{"compound": "orthorhombic Os2Pr(010) surface", "space_group": "Ama2", "method": "r2SCAN+rVV10", "work function φ [eV]": 2.77}